DFT results

crystal & space group & functional & coherence fraction κ$_C$/(κ$_P$ + κ$_C$) at room temperature from r2SCAN BTE calculations [%] & r2SCAN Boltzmann-transport lattice thermal conductivity anisotropy (highest/lowest direction) at room temperature & lattice contribution to the thermal conductivity along the least conducting axis at room temperature, calculated by solving the BTE with the r²SCAN functional [W m-1 K-1] & mean relative spectral width of the phonon modes at room temperature from Boltzmann transport theory at the r²SCAN level [%] & directionally averaged lattice thermal conductivity κ$_L$ at room temperature from the r2SCAN phonon BTE [W m-1 K-1] \\
\hline
half-Heusler LiGaSi & - & Boltzmann equation in r²SCAN & 1.38 & 1.00 & 11.38 & 1.39 & 11.38 \\
InGaAsP & R3m & Boltzmann equation in r²SCAN+rVV10 & 0.43 & 1.11 & 20.28 & 1.01 & 21.77 \\